Crystal; Space group; Method; Result
CoNiSi; Pnma; r2SCAN; "volume of the unit cell 127.7 Å³; number of atoms in the cell 12"
NaSr6Ni3O12; R32; r²SCAN+U; unit cell volume (hexagonal axes, 66 atoms) 858.0 Å³
wurtzite CdTe; P63mc; PBE; "unit cell volume 146.1 Å³; number of formula units Z 2"
cesium tetrafluoroaluminate (CsAlF4); I-42m; PBE; conventional cell volume (12 atoms) 295.7 Å³
Nb15Al3Sn2; R32; r2SCAN; "unit cell volume (hexagonal axes, 120 atoms) 2153 Å³; volume per atom 17.94 Å³"
Mo; Im-3m; PET-OMAD-S (machine-learned potential); "cell volume V 30.66 Å³; number of atoms in the cell 2; volume per atom 15.33 Å³"
RbK3VO4; P-1; PBE+U; "unit-cell volume 360.4 Å³; number of atoms in the cell 18; volume per atom 20.02 Å³"
Mg2Mn3S2Te3; R3m; MACE-MPA-0 (machine-learned potential); unit cell volume (hexagonal axes, Z = 3) 868.7 Å³
ZrPtSi; Pnma; r2SCAN; "cell volume 196.2 Å³; number of formula units Z 4; volume per atom 16.35 Å³"
HgZnTe2; P63mc; PBEsol; "volume of the unit cell (8 atoms) 249.6 Å³; volume per atom 31.20 Å³"
ZnSiS3; R-3; PET-OMat-S+D3(BJ) (machine-learned potential); cell volume (hexagonal axes, 30 atoms) 526.6 Å³
KSr2(CN2)2; P3m1; r²SCAN+rVV10; "conventional cell volume 200.2 Å³; number of atoms in the cell 9"
CaMgTl; P-62m; r2SCAN; "cell volume 245.4 Å³; number of formula units Z 3"
BaSr2NiS2O2; P1; r2SCAN; "unit cell volume (Z = 2) 370.4 Å³; volume per atom 23.15 Å³"
Hf2Rh2Zn; Immm; SevenNet-l3i5 (machine-learned potential); "unit-cell volume 175.6 Å³; number of formula units Z 2"
RbHCl; P21/c; r²SCAN+rVV10; "volume of the conventional unit cell (12 atoms) 358.3 Å³; volume per atom 29.86 Å³"
Ca3MgIn3; C2/m; r2SCAN; "unit cell volume 835.8 Å³; number of atoms in the cell 28; volume per atom 29.85 Å³"
MgPrPtIn3; Pmma; PBEsol; "cell volume V (Z = 2) 266.0 Å³; volume per atom 22.17 Å³"
Mg5O3(TeO3)2; R32; r²SCAN+rVV10; "conventional cell volume (hexagonal axes, 48 atoms) 628.3 Å³; volume per atom 13.09 Å³"
ZnIn2Ga2; R-3m; r2SCAN; unit cell volume (hexagonal axes, Z = 3) 316.5 Å³
Lu2Zr4SnSb2; I4/mmm; r2SCAN; "unit-cell volume (36 atoms) 857.2 Å³; volume per atom 23.81 Å³"
(H3O)4HfRuF12; P-1; r²SCAN+rVV10; "conventional cell volume 292.2 Å³; number of formula units Z 1; volume per atom 9.740 Å³"
LaHF2; R3m; rVV10; "cell volume (hexagonal axes, 12 atoms) 158.6 Å³; volume per atom 13.22 Å³"
Ba2ScNbO6; P4/mmm; PBEsol; unit cell volume (Z = 1) 137.9 Å³